{"formula": "CuCoSe4", "sg": "P21/c", "xc": "r2SCAN", "Cu 3d contribution to N(E_F) in states per eV per Cu atom": 0.30, "Co 3d contribution to N(E_F) in states per eV per Co atom": 0.55, "Se 4p contribution to N(E_F) in states per eV per Se atom": 0.27}
{"formula": "Gd(NO3)3·6H2O", "sg": "P-1", "xc": "r²SCAN+rVV10 shifted to the HSE06 gap", "long-wavelength refractive index": 1.58, "high-frequency dielectric constant ε_∞": 2.50, "optical constant n at 589 nm": 1.60, "long-wavelength Δn": 0.119, "optical anisotropy Δn (589 nm)": 0.126, "V-number": 47}
{"formula": "Ca3IrO6", "sg": "P21/c", "xc": "r2SCAN", "high-frequency edge of the phonon DOS [cm⁻¹]": 742, "average phonon frequency ⟨ω⟩ [cm⁻¹]": 333, "T_D derived from the average phonon frequency [K]": 639, "largest gap in the phonon spectrum [cm⁻¹]": 93, "phonon zero-point energy E_ZP [meV/atom]": 61.9, "specific heat capacity at constant volume c_V (T = 298 K) [J/g·K]": 0.482}
{"formula": "TlBiMnF6", "sg": "P-31c", "xc": "r²SCAN+U", "average Bader volume of Tl [Å3]": 32.6, "average Bader volume of Bi [Å3]": 18.5, "average Bader volume of Mn [Å3]": 10.2, "average Bader volume of F [Å3]": 17.8}
{"formula": "Ba2Pt3AgZn4", "sg": "P-4m2", "xc": "r2SCAN", "ρλ along the worst axis [×10⁻¹⁶ Ω m²]": 34.4}
{"formula": "calcium oxide", "sg": "P63/mmc", "xc": "WC", "remark": "doubtful: it includes the strain energy of another functional's geometry", "total energy with respect to the NaCl-type structure [meV/atom]": 93.51}
{"formula": "ScFe2RuC", "sg": "P4/mmm", "xc": "r2SCAN", "electric field gradient V_zz at Ru [×10²¹ V/m²]": -10.6, "EFG asymmetry (Ru)": 0.00, "modulus of the ruthenium nuclear quadrupole coupling e²Qq/h [MHz]": 118, "max. NQR freq. (Ru) [MHz]": 35.4, "electric field gradient V_zz at C [×10²¹ V/m²]": -0.40, "EFG asymmetry (C)": 0.00}
{"formula": "MgZrN2", "sg": "Pnma", "case": "Cu substituting for Mg, 1 in 8", "xc": "PBEsol", "net μ_spin per cell [μ_B]": 1, "maximum atom-resolved spin moment [μ_B]": 0.408}
{"formula": "Ti2CdC MAX phase", "xc": "r2SCAN", "square root of the per-axis mean-square displacement (MSD) of Ti at 298 K [Å]": 0.062, "square root of the per-axis mean-square displacement (MSD) of Cd at 298 K [Å]": 0.093, "square root of the per-axis mean-square displacement (MSD) of C at 298 K [Å]": 0.067}
{"formula": "Nb2TiSnS8", "sg": "P-1", "case": "+3% uniaxial strain along [001]", "xc": "r2SCAN", "electronic DOS in a window of about ±0.4 eV centered on the Fermi energy [states/eV per atom]": 0.414}
{"formula": "Ca10Pt7Si3", "sg": "P63/mcm", "xc": "r2SCAN", "D(E_F) with spin-orbit interaction [per eV per atom]": 0.23, "cohesive energy per atom with spin-orbit coupling (SOC) [eV/atom]": 4.51}
{"formula": "Sc4RhCu2Zn", "sg": "R-3m", "xc": "r2SCAN", "ħω_p [eV]": 4.45, "v_F,rms [×10⁵ m/s]": 4.61, "product of electrical resistivity ρ and carrier mean free path λ [×10⁻¹⁶ Ω m²]": 12.0, "smallest intraband plasma frequency [eV]": 4.15, "largest principal value of ω_p [eV]": 4.59, "ρ × λ (best axis) [×10⁻¹⁶ Ω m²]": 11.3}
{"formula": "InSn2SbTe5", "sg": "Cmc21", "xc": "r²SCAN+rVV10", "heat of formation [eV/atom]": -0.2}
{"formula": "Cs4IrO5", "sg": "I4", "xc": "r2SCAN", "energy above the convex hull [meV/atom]": 35, "energy of cohesion [eV/atom]": 3.69, "ρ [g/cc]": 5.76, "ΔE_f with SOC [eV/atom]": -1.296}
{"formula": "CaMgSe2", "sg": "R-3m", "case": "Br substitutional on Se", "xc": "r²SCAN with HSE06 band edges", "transition level ε(1+/0) measured from the VBM [eV]": 3.33, "transition level ε(1+/0) measured down from the CBM [eV]": 0.03}
{"formula": "Sr3(BO3)P", "sg": "P63/mmc", "case": "F substitutional on O, in the growth that favours it most", "xc": "r²SCAN with HSE06 band edges", "defect formation energy at the valence band maximum (q = +1) [eV]": -0.05, "defect formation energy at the valence band maximum (q = -1) [eV]": 4.79}